{"compound": "Cl2 Cs2 F2 Pb1", "space_group": "I4/mmm, no. 139", "method": "HSE06", "unit cell volume (14 atoms) [Å³]": 429.1}
{"compound": "Al6 Nb2 Pt3 Ta1", "space_group": "Cmmm, no. 65", "method": "PBEsol", "unit cell volume [Å³]": 367.9, "number of formula units Z": 2}
{"compound": "Ga1 O6 Y3", "space_group": "Cmc2_1, no. 36", "method": "r2SCAN", "unit cell volume (Z = 4) [Å³]": 531.2}
{"compound": "Pd4 Ti1 Zn3", "space_group": "I4/mmm, no. 139", "method": "r2SCAN", "unit cell volume (Z = 2) [Å³]": 228.3, "volume per atom [Å³]": 14.27}
{"compound": "Ta2Nb4Al7", "space_group": "R-3m", "method": "SevenNet-l3i5 (machine-learned potential)", "unit cell volume (hexagonal axes, Z = 3) [Å³]": 644.9}
{"compound": "Bi1 Nb1 O4", "space_group": "C2/c, no. 15", "method": "r2SCAN", "unit cell volume (24 atoms) [Å³]": 316.1, "volume per atom [Å³]": 13.17}
{"compound": "Sn3S2Se4", "space_group": "P-3m1", "method": "r²SCAN+D3(BJ)", "unit cell volume (9 atoms) [Å³]": 226.4}
{"compound": "O5 Sr3 Ta1", "space_group": "Immm, no. 71", "method": "r2SCAN", "unit cell volume (18 atoms) [Å³]": 281.9}
{"compound": "C1 K1 N1 O1", "space_group": "R3m, no. 160", "method": "SCAN", "unit cell volume (hexagonal axes, Z = 3) [Å³]": 231.9, "volume per atom [Å³]": 19.33}
{"compound": "SrMgZnSn2", "space_group": "P4/nmm", "method": "r2SCAN", "unit cell volume [Å³]": 260.3, "number of atoms in the cell": 10}
{"compound": "Ba2 Cu1 Pt1", "space_group": "R3m, no. 160", "method": "r2SCAN", "unit cell volume (hexagonal axes, Z = 3) [Å³]": 443.8, "volume per atom [Å³]": 36.98}
{"compound": "CuGaO2", "space_group": "Pna21", "method": "r²SCAN+rVV10", "unit cell volume (16 atoms) [Å³]": 187.0, "volume per atom [Å³]": 11.69}